Formula	Symmetry	System	Functional	Remark	Conduction band minimum below the vacuum level [eV]	experimental value
(110)-oriented B2 CsI surface	-	outermost layer CsI, subsurface CsI, from the bulk band edges	DFT-HSE06	-	0.84	CsI (Pm-3m): surface electron affinity = 0.1 eV
(201)-oriented GeVTe6 surface	C2/m	outermost layer half a plane of Te, subsurface Te, Te, half a plane of Te and V, from the bulk band edges	r2SCAN+rVV10	-	4.52	-
(010)-oriented ordered Hg0.5Zn0.5S surface	Cm	3.9 Å thick layer	DFT-HSE06	-	3.62	-
stannite Cu2CdGeSe4	I-42m	(101) surface, ending in half a plane of Cd over Se, from the bulk band edges	DFT-HSE06	-	4.53	-
(111)-oriented RuMg2H6 surface	Fm-3m	3.8 Å thick layer	SCAN	-	1.65	-
(10-1)-oriented α-Bi2O3 surface	P21/c	outermost layer Bi (out of BiO), subsurface O (out of BiO) and Bi, from the bulk band edges	DFT-r2SCAN	-	2.19	-
(100)-oriented Ba2Si3O8 surface	P21/c	12.4 Å thick layer	DFT-r2SCAN	-	0.98	-
(110)-oriented Hf3Ba2O8 surface	C2/m	17.1 Å thick layer	DFT-HSE06	-	1.01	-
SnTe	Pnma	sheet, 3 layers	DFT (LDA)	-	3.94	SnTe (cubic, Fm-3m): surface electron affinity = 4.5 eV (298 K)
(11-20)-oriented delafossite CuYO2 surface	R-3m	outermost layer CuYO2, subsurface CuYO2, from the bulk band edges	DFT-r2SCAN	-	1.24	-
(10-1)-oriented double perovskite La2LiSbO6 surface	-	outermost layer O, subsurface O, from the bulk band edges	DFT-HSE06	-	1.10	-
SrCoRuO6	P312	(10-11) surface, ending in half a plane of O over Co, from the bulk band edges	r2SCAN+U	-	5.24	-
(10-1)-oriented Nb2Bi5O12 surface	C2/m	outermost layer O, subsurface O and Bi, from the bulk band edges	DFT-HSE06	-	2.27	-
Cs2Bi2MnS5	Pnma	(101) surface, ending in S over Mn, from the bulk band edges	r2SCAN+rVV10	-	2.89	-
(110)-oriented PbZrO4 surface	I41md	7.4 Å thick layer	DFT-HSE06	-	5.87	-
(10-1)-oriented ordered Mg0.75Zn0.25O surface	Cm	outermost layer MgZnO2, subsurface Mg2O2, from the bulk band edges	DFT-r2SCAN	-	3.03	-
CsSmS2	R-3m	(0001) surface, ending in half a plane of Cs over S, from the bulk band edges	DFT-HSE06	4f levels left out	-0.55	-
CsNS2O4F2	P21/c	(001) surface, ending in F over O, from the bulk band edges	DFT-HSE06	-	1.20	-
(001)-oriented MoCoTeO6 surface	P21212	outermost layer 2 O, subsurface Mo, from the bulk band edges	r2SCAN+U+rVV10	-	4.86	-
(001)-oriented ordered CuInSe0.5S1.5 surface	C2	outermost layer S, subsurface In, from the bulk band edges	DFT-HSE06	-	4.79	-
(110)-oriented Ga2GeSe surface	I-42d	outermost layer Ga, subsurface GeSe, from the bulk band edges	DFT-r2SCAN	-	4.25	-
(11-20)-oriented SrLi2Na2P2 surface	R-3m	11.1 Å thick layer	DFT-r2SCAN	-	2.30	-
ZnTiN2	P3m1	(11-20) surface, ending in ZnTiN2 over ZnTiN2, from the bulk band edges	DFT-HSE06	-	2.68	-
(010)-oriented TlCNS surface	Pbcm	16.7 Å thick layer	DFT-HSE06	-	3.29	-